DFT results

a-Te0.61Ge0.2Ag0.19 by r²SCAN+rVV10 (remark: a learned potential made the glass) -> vibrational entropy at 300 K 5.85 k_B per atom, zero-point energy 18.5 meV/atom
a-Si0.57Ca0.43O1.57 by r²SCAN+rVV10 (remark: a learned potential made the glass) -> vibrational entropy at 300 K 2.04 k_B per atom, zero-point energy 87.7 meV/atom
a-Se0.61Te0.28As0.11 by r²SCAN+rVV10 (remark: a learned potential made the glass) -> vibrational entropy at 300 K 5.52 k_B per atom, zero-point energy 22.0 meV/atom
a-SnGaInOx (Sn:Ga:In = 53:25:22) by r²SCAN+rVV10 (remark: a learned potential made the glass) -> vibrational entropy at 300 K 2.42 k_B per atom, zero-point energy 67.6 meV/atom
a-Hf0.86La0.14O1.93 by r²SCAN+rVV10 (remark: a learned potential made the glass) -> vibrational entropy at 300 K 2.54 k_B per atom, zero-point energy 65.3 meV/atom
a-As0.38Se0.36Te0.26 by r²SCAN+rVV10 (remark: a learned potential made the glass) -> vibrational entropy at 300 K 5.33 k_B per atom, zero-point energy 23.6 meV/atom
amorphous Sn38Ga32In30 oxide by r²SCAN+rVV10 (remark: a learned potential made the glass) -> vibrational entropy at 300 K 2.43 k_B per atom, zero-point energy 67.2 meV/atom
amorphous Si37Ge27Te36 by r²SCAN+rVV10 (remark: a learned potential made the glass) -> vibrational entropy at 300 K 4.26 k_B per atom, zero-point energy 36.0 meV/atom